Simulation summary

[DFT (r2SCAN)] strontium actinium cobalt oxide SrAcCo2O6 in No. 123: magnetic moment = 5.18 μB per formula unit
[DFT (r2SCAN)] iron selenide Fe3Se8 in No. 148: magnetic moment per formula unit = 3.03 μB
[r²SCAN+SOC] Br2Cl4MoRb2 in No. 139 (remark: another spin order may be lower): magnetic moment per formula unit = 1.99 μB
[DFT-PBEsol] intermetallic LaAu3In4 in No. 123: net moment m per formula unit = 0.00 μ_B
[DFT (LDA)] intermetallic Co4PdCu in No. 174 (remark: another spin order may be lower): net magnetic moment = 6.85 μB per formula unit
[r²SCAN+rVV10] platinum selenide Pt3Se2 in No. 58: magnetic moment = 0.00 μB/formula unit
[PBEsol+U] silver manganese tin sulfide Ag2MnSnS4 in No. 121: net magnetic moment = 0.00 μB/formula unit
[optB86b-vdW] BS in C2/m: net moment m per formula unit = 0.00 μ_B
[DFT (r2SCAN)] intermetallic Y2RhGa in No. 11: magnetic moment = 0.00 μB per formula unit
[MS-B86bl] intermetallic WIr2Co in No. 38 (remark: other calculations of this phase find no net moment): total spin moment per formula unit = 1.14 μB
[DFT (r2SCAN)] intermetallic Mg2PtZn in No. 225: net magnetic moment = 0.00 μB per formula unit
[r²SCAN+rVV10] barium silver arsenide Ba2AgAs in No. 225: total magnetic moment per formula unit = 0.00 μB
[r²SCAN+rVV10] sodium neodymium selenide NaNd5Se8 in No. 82 (remark: 4f moments left out): net magnetic moment = 0.00 μB per formula unit
[rev-vdW-DF2] Ca2HfP2Se in No. 164: magnetic moment = 0.00 μB per formula unit
[r²SCANh] strontium hafnium sulfide Sr2HfS4 in No. 55: total spin moment = 0.00 μB per formula unit
[DFT (r2SCAN)] intermetallic Y4Co4In in No. 12: magnetic moment per formula unit = 0.00 μB
[DFT (r2SCAN)] B3LiN6Sr4 in No. 229: total spin moment = 0.00 μB per formula unit
[DFT (r2SCAN)] tungsten germanide WGe2 in No. 139: total spin moment per formula unit = 0.00 μB
[DFT (r2SCAN)] FGd4KN4 in No. 87: net moment m per formula unit = 28.0 μ_B
[DFT (r2SCAN)] magnesium copper fluoride MgCuF4 in No. 14: magnetic moment = 1.00 μB per formula unit
[r²SCAN+rVV10] BeBr2Ca2I4 in No. 8: net moment m per formula unit = 0.00 μ_B
[DFT (r2SCAN)] potassium palladium selenide K2Pd3Se4 in No. 70: total magnetic moment per formula unit = 0.00 μB
[OFR2] intermetallic NbRhCo4 in No. 216: net magnetic moment = 6.22 μB per formula unit
[r²SCAN+U] CaCo3CuO12Sr3 in No. 6: total magnetic moment per formula unit = 7.78 μB